Q: What does r2SCAN+rVV10 shifted to the HSE06 gap give for RbLi2PSe4 (space group I-42m)?
A: The refractive index for 589 nm light polarised normal to the c axis is 2.30 and the refractive index nc at 589 nm is 2.25.

Task: estimate the r2SCAN+rVV10 shifted to the HSE06 gap result for Rb2KNpCl8 (space group P2/m, no. 10).
Answer: refractive index at 589 nm for light polarized at 3° to a 1.65, refractive index nb at 589 nm 1.67 and principal refractive index at 589 nm (axis nearly normal to the ab plane) 1.80

Q: What does r2SCAN shifted to the HSE06 gap give for Sr10Mg5W3Mo2O30 (space group I4/m, no. 87)?
A: The refractive index for 589 nm light polarised normal to the c axis is 2.16 and the refractive index nc at 589 nm is 2.17.

Task: estimate the r2SCAN shifted to the HSE06 gap result for α-Eu2GeS4.
Answer: refractive index nb at 589 nm 2.68, refractive index (589 nm, nearly ⊥ bc plane) 2.72 and principal index of refraction at λ = 589 nm with vibration direction 9° from c 3.03

Task: estimate the r2SCAN shifted to the HSE06 gap with spin–orbit coupling result for Fr3Ca2I2Cl5 (space group I4/mmm, no. 139).
Answer: refractive index for 589 nm light polarised normal to the c axis 1.78 and refractive index nc at 589 nm 1.80

Q: What does r2SCAN+rVV10 shifted to the HSE06 gap give for RaSr2Sb2 (space group P-3m1, no. 164)?
A: The refractive index for 589 nm light polarised normal to the c axis is 3.35 and the refractive index nc at 589 nm is 3.26.

Q: What does r2SCAN+rVV10 shifted to the HSE06 gap give for Cs2TlSb2Cl9 (space group P-3m1, no. 164)?
A: The refractive index for 589 nm light polarised normal to the c axis is 2.21 and the refractive index nc at 589 nm is 2.19.

Q: What does r2SCAN+U shifted to the HSE06 gap give for Ce2InBr8 (space group C2/m)?
A: The principal index of refraction at λ = 589 nm with vibration direction 41° from c is 1.88, the refractive index nb at 589 nm is 1.99 and the refractive index at 589 nm for light polarized at 26° to a is 2.19.

Q: What does r2SCAN+rVV10 shifted to the HSE06 gap give for IrSCl (space group P3m1)?
A: The refractive index for 589 nm light polarised normal to the c axis is 3.35 and the refractive index nc at 589 nm is 2.61.

Q: What does r2SCAN shifted to the HSE06 gap give for beta-Gd2Mo3O12 (space group P-421m, no. 113)?
A: The refractive index for 589 nm light polarised normal to the c axis is 1.95 and the refractive index nc at 589 nm is 1.98.
When Gd2Mo3O12 (phase not stated) is measured, the refractive index is 1.848 (single crystal, at 633 nm, in the basal plane, mm2 phase) and the refractive index is 1.901 (single crystal, at 633 nm, along c, mm2 phase).

Q: What does r2SCAN+rVV10 shifted to the HSE06 gap give for Sr2CaAl2As4 (space group C2/m, no. 12)?
A: The refractive index nb at 589 nm is 3.33, the refractive index at 589 nm for light polarized at 17° to a is 3.55 and the principal index of refraction at λ = 589 nm with vibration direction 37° from c is 4.26.

Q: What does r2SCAN+rVV10 shifted to the HSE06 gap give for K2Mg2Se2S (space group C2/m)?
A: The principal index of refraction at λ = 589 nm with vibration direction 51° from c is 2.02, the refractive index at 589 nm for light polarized at 18° to a is 2.03 and the refractive index nb at 589 nm is 2.04.